Simulation summary

Nb<sub>11</sub>Ru intermetallic [Immm]; DFT-r2SCAN; ε<sub>2</sub>^inter(0.5 eV) 100; ε<sub>2</sub>^inter(0.75 eV) 43; ε<sub>2</sub>^inter(1 eV) 29; ε<sub>2</sub>^inter(1.25 eV) 26; ε<sub>2</sub>^inter(1.5 eV) 27; ε<sub>2</sub>^inter(2 eV) 26